First-principles data

- Sc4Te2Se (R-3m): PET-MAD-S 1.6 (machine-learned potential) cell volume (hexagonal axes, 21 atoms) 514.7 Å³
- Mg2Zn3O5 (R3m): rigid-ion Morse (force field) cell volume (hexagonal axes, 30 atoms) 355.0 Å³
- Si<sub>2</sub>CrMo<sub>2</sub>N<sub>5</sub> (R3m): DFT (PBEsol) (remark: not the ground state) cell volume (hexagonal axes) 262.0 Å³, number of atoms in the cell 30
- Sr<sub>3</sub>V<sub>2</sub>O<sub>8</sub> (R-3m): MACE-MPA-0 (machine-learned potential) cell volume (hexagonal axes, Z = 3) 573.5 Å³, volume per atom 14.70 Å³
- Sc<sub>2</sub>InN<sub>3</sub> (Immm): DFT (PBE) cell volume (12 atoms) 143.9 Å³
- NaScNb(PO<sub>4</sub>)<sub>3</sub> (R3c): DFT (r2SCAN) cell volume (hexagonal axes) 1470 Å³, number of atoms in the cell 108
- MgTiF<sub>6</sub> (Fm-3m): DFT (PBEsol) cell volume 457.0 Å³, number of atoms in the cell 32
- Th<sub>2</sub>SbTe<sub>5</sub> (Amm2): DFT (PBEsol) cell volume (16 atoms) 486.1 Å³
- C8H4Cr2O8P2 (Cmce): r2SCAN+rVV10 cell volume 1303 Å³, number of formula units Z 4
- In2MnZnF6 (Fm-3m): PBEsol+U cell volume 578.7 Å³, number of formula units Z 4, volume per atom 14.47 Å³
- Al<sub>8</sub>Sb<sub>7</sub>As (Fmm2): PET-OMAD-S+D3(BJ) (machine-learned potential) cell volume 1752 Å³, number of formula units Z 4
- Pb<sub>2</sub>(CO<sub>3</sub>)(SeO<sub>3</sub>) (R3): r2SCAN+rVV10 cell volume (hexagonal axes) 435.0 Å³, number of atoms in the cell 30, volume per atom 14.50 Å³
- Cu<sub>2</sub>La<sub>2</sub>Sb<sub>2</sub>N (I4/mmm): r2SCAN+D3(BJ) cell volume (14 atoms) 311.7 Å³
- Y<sub>2</sub>NiIn<sub>8</sub> (P4/mmm): DFT (r2SCAN) cell volume 253.4 Å³, number of formula units Z 1
- trigonal BaSi2 (P-3m1): PET-MAD-S 1.6 (machine-learned potential) cell volume (Z = 1) 76.09 Å³
- CaHgO2 (R-3m): hybrid DFT (HSE06) cell volume (hexagonal axes, Z = 3) 211.5 Å³, volume per atom 17.63 Å³
- ordered Mg<sub>0.25</sub>Hg<sub>0.25</sub>Zn<sub>0.5</sub>Se (I-42m): PET-OMat-S+D3(BJ) (machine-learned potential) cell volume 400.4 Å³, number of atoms in the cell 16, volume per atom 25.02 Å³
- LaNpIr<sub>3</sub>In (P-3m1): DFT (r2SCAN) cell volume 238.3 Å³, number of atoms in the cell 12
- WPt<sub>3</sub> (P6<sub>3</sub>/mmc): r2SCAN+D3(BJ)+SOC cell volume (8 atoms) 120.5 Å³
- CaCuZn (Pnma): DFT (r2SCAN) cell volume 232.4 Å³, number of atoms in the cell 12, volume per atom 19.37 Å³
- Rb<sub>2</sub>PdF<sub>2</sub>Br<sub>2</sub> (Pmm2): r2SCAN+D3(BJ) cell volume 188.0 Å³, number of atoms in the cell 7, volume per atom 26.86 Å³
- MgRu<sub>2</sub>Al<sub>3</sub> (P4/mmm): DFT (r2SCAN) cell volume (6 atoms) 88.31 Å³, volume per atom 14.72 Å³
- LaLuO3 (P3m1): RPBE cell volume (5 atoms) 76.73 Å³
- Pt: DFT (PBE) cell volume 62.78 Å³, number of atoms in the cell 4